We ran r2SCAN+rVV10 on monoclinic Br3 Ir2 La6 Ru1 in No. 12 and found that its electrons per atom (filled shells, La 5d) is 2.0, its band centre from the Fermi level (filled shells, La 5d) is -2.29 eV, its electrons per atom (filled shells, La 4f) is 0.2, its band centre from the Fermi level (filled shells, La 4f) is -2.17 eV, its electrons per atom (filled shells, Ru 4d) is 7.5 and its band centre from the Fermi level (filled shells, Ru 4d) is -1.78 eV.
We ran GGA-PBEsol on a (11-20) thin film of Al1 Ba1 H1 Sn1 (~11 Å thick, indexed on the ordered crystal's axes) and found that its electron affinity is 3.57 eV.
We ran r2SCAN+rVV10 on NH4Gd(C2O4)2·H2O in P2/c and found that its site moments (Gd) is 6.88 μB.
We ran r²SCAN on tetragonal Ir2 Nb5 Zr1 in No. 115 and found that its density is 11.19 g/cm³, its mean distance to the nearest neighbour is 2.659 Å, its lattice constant a is 5.182 Å, its lattice constant c is 5.197 Å and its mean distance from the Zr site to its 14 nearest neighbours is 3.018 Å.
We ran r²SCAN on cubic Cl1 Cu6 O8 Y1 in No. 225 and found that its bulk modulus is 157 GPa.
We ran BEEF-vdW on HoAu3 in Pmmn and found that its formation energy is -0.72 eV per atom.
We ran r2SCAN+U+rVV10 on CsBiCo2Br8 in R-3 and found that its electron mass (in the ab plane) is 8.2 m_e.
We ran r2SCAN with HSE06 band edges on Ba vacancy in Ba2InTaO6 in Fm-3m (remark: further charges may be stable) and found that its emission width at 300 K (electron capture at charge -1) is 0.63 eV.
When monoclinic Cu1 O6 S2 Sr1 in No. 11 is calculated with r²SCAN, the density is 3.33 g/cm³ and the cohesive energy is 4.55 eV/atom.
When monoclinic O3 Sn1 Ta1 in No. 5 is calculated with r²SCAN, the nearest neighbours (Ta–O) is 1.92 Å and the nearest neighbours (Sn–O) is 2.29 Å.
When monoclinic Bi1 Sc1 Se3 in No. 11 is calculated with r²SCAN, the volume is 30.2 Å³ per atom.
When Y5GeS4 in I4/m is calculated with r²SCAN, the resistivity at 300 K is 22.2 μΩ cm.